Calculated properties

LiCo2P2O8 (#5) by PBE+U => unit cell volume (26 atoms) 358.5 Å³
ordered Hf0.5Zr0.5Br2 (#31) by r²SCAN+rVV10 => unit cell volume (12 atoms) 306.7 Å³
LiAlGeO4 (#74) by r2SCAN => unit cell volume 254.0 Å³, number of atoms in the cell 28
rock-salt silver(I) fluoride (#225) by r2SCAN => unit cell volume 119.0 Å³, number of atoms in the cell 8
hafnium nickel osmium boride (Hf3Ni4Os3B2) (#160) by r2SCAN => unit cell volume (hexagonal axes, 36 atoms) 482.0 Å³
spinel silicon nitride by PBE => unit cell volume (56 atoms) 472.8 Å³
rutile MnF2 (P42/mnm) by PBEsol => unit cell volume 77.28 Å³, number of atoms in the cell 6
lithium nickel titanium oxide (Li3Ni2TiO6) (#5) by r²SCAN+U => unit cell volume 211.0 Å³, number of atoms in the cell 24
Cd3Hg2Se5 (I-4m2) by r2SCAN => unit cell volume (20 atoms) 582.5 Å³, volume per atom 29.13 Å³
ordered Mg0.5Zn0.5O (#12) by PBE => unit cell volume 158.2 Å³, number of atoms in the cell 16, volume per atom 9.887 Å³
intermetallic ScHfIn2 (#123) by r2SCAN => unit cell volume (Z = 1) 86.96 Å³
ordered In0.5Ga0.5Se (#8) by PBE+D3(BJ) => unit cell volume 432.6 Å³, number of atoms in the cell 16
MgPtIn (F-43m) by r2SCAN => unit cell volume (12 atoms) 252.4 Å³
strontium silver zirconium sulfide (Sr2Ag2ZrS5) (#12) by HSE06 => unit cell volume (Z = 2) 451.3 Å³
Sn2C (I-4m2) by PBEsol => unit cell volume 258.3 Å³, number of formula units Z 4
intermetallic TaAu (#129) by MACE-MPA-0 (machine-learned potential) => unit cell volume (Z = 2) 71.54 Å³, volume per atom 17.89 Å³
Tl2HSBr (#11) by LDA => unit cell volume (Z = 2) 240.7 Å³, volume per atom 24.07 Å³
NaCuS (Cmcm) by MACE-MPA-0 (machine-learned potential) => unit cell volume 224.7 Å³, number of formula units Z 4
Cu2AsF (P21) by r²SCAN+rVV10 => unit cell volume 1099 Å³, number of formula units Z 20
Cs4Rb2MgV2PoO8 (P-3m1) by r2SCAN => unit cell volume 472.1 Å³, number of formula units Z 1
molybdenum copper zinc germanide (Mo2CuZn2Ge) (#12) by r2SCAN => unit cell volume (Z = 2) 163.1 Å³
weberite-type La3NbO7 (#62) by HSE06 => unit cell volume 664.9 Å³, number of formula units Z 4
thallium lutetium sulfide (TlLuS2) (#166) by rev-vdW-DF2 => unit cell volume (hexagonal axes, 12 atoms) 298.3 Å³, volume per atom 24.86 Å³
magnesium rhodium antimonide (MgRhSb) (#216) by PBEsol => unit cell volume (12 atoms) 235.7 Å³, volume per atom 19.64 Å³
intermetallic NiPd3Cu6 (#11) by r2SCAN => unit cell volume (Z = 2) 248.6 Å³
SnPb5S2Te4 (#8) by HSE06 => unit cell volume (24 atoms) 769.7 Å³, volume per atom 32.07 Å³
LiIrS2 (P3m1) by PBEsol => unit cell volume 67.72 Å³, number of atoms in the cell 4
Ni3CoN (R3m) by PBE => unit cell volume (hexagonal axes) 159.8 Å³, number of formula units Z 3
Au3Cu (Pmmn) by HSE06 => unit cell volume (Z = 2) 130.8 Å³
BeMgSi2As4 (I-42m) by PET-OMAD-S (machine-learned potential) => unit cell volume (16 atoms) 335.0 Å³
GeMo2O6 (#58) by r²SCAN+U => unit cell volume (Z = 2) 193.7 Å³, volume per atom 10.76 Å³
barium zinc silicide (BaZnSi) (#187) by HSE06 => unit cell volume (3 atoms) 81.00 Å³, volume per atom 27.00 Å³